Calculated properties

CdPtHf (P2$_{1}$/m) was studied in DFT-PBEsol, where its unit cell volume equals 108.9 Å³ and its number of atoms in the cell equals 6.

V$_{2}$Hf$_{5}$O$_{13}$ (Cm) was studied in DFT-PBE, where its unit-cell volume (40 atoms) equals 548.4 Å³ and its volume per atom equals 13.71 Å³.

Within DFT-r2SCAN, Rh$_{6}$La$_{2}$B (Fm$\bar{3}$m) is found to have a unit cell volume of 582.5 Å³ and a number of formula units Z of 4.

Fe$_{3}$Pt$_{4}$Co (I4/mmm) was studied in PET-OMat-S (machine-learned potential) (remark: not the ground state), where its unit-cell volume (16 atoms) equals 221.6 Å³ and its volume per atom equals 13.85 Å³.

Within DFT-r2SCAN, PaBiBa$_{2}$O$_{6}$ (R$\bar{3}$) is found to have a volume of the conventional unit cell (hexagonal axes) of 523.8 Å³ and a number of atoms in the cell of 30.

magnesium silicon arsenide (Cm) was studied in PET-MAD-S 1.6 (machine-learned potential), where its unit-cell volume (Z = 4) equals 378.0 Å³.

MoIn$_{2}$O$_{5}$ (P1) was studied in r2SCAN+U, where its unit cell volume (Z = 5) equals 498.8 Å³ and its volume per atom equals 12.47 Å³.

La$_{5}$N$_{4}$Sb (C2/m) was studied in DFT-PBEsol, where its unit cell volume equals 438.9 Å³ and its number of atoms in the cell equals 20.

La2Pd6As (C2/m) was studied in DFT-r2SCAN, where its cell volume equals 343.1 Å³, its number of atoms in the cell equals 18 and its volume per atom equals 19.06 Å³.

Within DFT-r2SCAN, Ta2Al3C4 (P63/mmc) is found to have a unit cell volume of 200.4 Å³ and a number of formula units Z of 2.

Within rev-vdW-DF2, ReB4 (P63/mmc) is found to have a unit-cell volume of 80.40 Å³ and a number of formula units Z of 2.

ZnCd$_{3}$Rb$_{2}$F$_{12}$ (R$\bar{3}$m) was studied in DFT-r2SCAN, where its cell volume V (hexagonal axes, 54 atoms) equals 975.8 Å³.

Within PET-OMAD-S (machine-learned potential), In₄GaAlN₆ (Cm) is found to have a cell volume V (24 atoms) of 331.0 Å³ and a volume per atom of 13.79 Å³.

BiCaLa (I4/mmm) was studied in SevenNet-0 (machine-learned potential), where its cell volume V equals 403.5 Å³ and its number of atoms in the cell equals 12.

MgZn4S5 (R3m) was studied in SevenNet-l3i5 (machine-learned potential), where its conventional cell volume (hexagonal axes) equals 623.6 Å³, its number of atoms in the cell equals 30 and its volume per atom equals 20.79 Å³.

HfZr2TiO8 (P-4m2) was studied in SevenNet-0 (machine-learned potential), where its unit cell volume equals 134.3 Å³ and its number of formula units Z equals 1.

Within BEEF-vdW, orthorhombic calcium titanium trioxide is found to have a volume of the conventional unit cell (Z = 4) of 231.1 Å³ and a volume per atom of 11.55 Å³.

LaCaNS (R3m) was studied in PET-MAD-S 1.6 (machine-learned potential), where its volume of the conventional unit cell (hexagonal axes, Z = 3) equals 246.5 Å³.

Within DFT-PBE, manganese monoboride (Pnma) is found to have a unit cell volume (16 atoms) of 133.1 Å³.

Within DFT-r2SCAN, C4 Ca1 N4 S4 Sr1 (C2, monoclinic) is found to have a unit cell volume of 512.1 Å³ and a number of formula units Z of 2.

Within DFT-PBE, aluminium diboride (P6/mmm) is found to have a unit cell volume of 25.66 Å³ and a number of formula units Z of 1.

Within r2SCAN+D3(BJ)-ATM+SOC, SnVZr (I4/mmm) is found to have a unit-cell volume of 232.4 Å³ and a number of formula units Z of 4.

Ho$_{3}$NdS$_{6}$ (P2$_{1}$/m) was studied in DFT-r2SCAN, where its unit cell volume equals 468.0 Å³ and its number of atoms in the cell equals 20.

Within DFT-r2SCAN, SnY$_{3}$ (P4$_{2}$/n) is found to have a conventional cell volume of 979.8 Å³ and a number of atoms in the cell of 32.